La2Au4GaAl3 (space group P-4m2) was studied in r²SCAN, where its bulk modulus equals 103 GPa.